Computed values

* Ag3Au4Ga2 in C2/m: r2SCAN nearest neighbours (Au–Ga) 2.56 Å, nearest neighbours (Ag–Ag) 2.81 Å
* Ba1 H1 Mg1 Sb1 in P3m1: r2SCAN+rVV10 shifted to the HSE06 gap refractive index at long wavelengths 2.80, electronic permittivity 7.82, refractive index at 589 nm 3.23, birefringence at long wavelengths 0.147, birefringence at 589 nm 0.218, onset of direct absorption at 1 per μm 2.75 eV
* Au1 Cu1 Si1 Te4 Zn1 in I$\bar{4}$, temperature: 600, bands: hse06, carriers: holes, doping: 19: perturbation theory (r2SCAN) electronic permittivity, as AMSET was given it 12.5
* TlPa(BO3)2 in C2/c: HSE06 computed least direct gap 4.74 eV, computed band gap with spin-orbit coupling 4.65 eV, computed least direct gap with spin-orbit coupling 4.65 eV
* Sr2RuIrSi2 in P-4m2: r2SCAN mean Bader basin volume (Sr) 25.6 Å³, mean Bader basin volume (Ru) 19.9 Å³, mean Bader basin volume (Ir) 23.9 Å³, mean Bader basin volume (Si) 26.6 Å³
* NaHgRhF6 in P-31c: r2SCAN hole mass (in the ab plane) 25 m_e, hole mass (along c) 15 m_e
* K2 Sn1 Te4 Zr1 in P2/m: r2SCAN+rVV10 permittivity at 633 nm (ε1) 6.7, permittivity at 633 nm (ε2) 3.8
* Al2 Li1 Na1 Te4 in I$\bar{4}$: r2SCAN+rVV10 electron effective mass 0.51 electron masses
* Au2 Mg5 Pt1 in Pbam: r2SCAN states at the Fermi level 0.33 per eV per atom
* Ge1 N4 Sn1 Zn2 in I$\bar{4}$, CB electrons: HSE06 + spin-orbit coupling Seebeck coefficient at 900 K (doping 1e+18 per cm³) -411 μV/K, Seebeck coefficient at 900 K (doping 1e+19 per cm³) -221 μV/K, Seebeck coefficient at 900 K (doping 1e+20 per cm³) -79 μV/K
* Ga2 Mn1 Ni1 Pt2 Ti2 in P$\bar{4}$m2: r2SCAN + spin-orbit coupling orbital moments (spins along b, Ga) 0.001 μB
* Fe3 Ir4 W1 in C2/m: r2SCAN field gradient Vzz (W) -2.24 ×10²¹ V/m²
* Ge1 In2 S1 in I$\bar{4}$2d: r2SCAN+rVV10 bulk over shear modulus 2.40, longitudinal sound speed 4.09 km/s, transverse sound speed 2.11 km/s, mean sound speed 2.37 km/s, Debye temperature 234 K, minimum lattice thermal conductivity 0.51 W/(m K)
* Cu1 O8 P2 Pb2 in C2/m: r2SCAN shifted to the HSE06 gap refractive index at long wavelengths 1.81, electronic permittivity 3.27, refractive index at 589 nm 1.84, birefringence at long wavelengths 0.065, birefringence at 589 nm 0.084, Abbe number 36
* C1 Cs2 N2 in Immm: r2SCAN+rVV10 field gradient Vzz (Cs) 7.20 ×10²¹ V/m², field gradient's asymmetry (Cs) 0.49, quadrupole coupling size (Cs) 0.597 MHz, highest NQR line (Cs) 0.125 MHz, field gradient Vzz (C) -3.77 ×10²¹ V/m², field gradient's asymmetry (C) 0.03
* non-crystalline ITZO (Zn:In:Sn = 36:32:32): r2SCAN (remark: a learned potential made the glass) static dielectric constant 16.295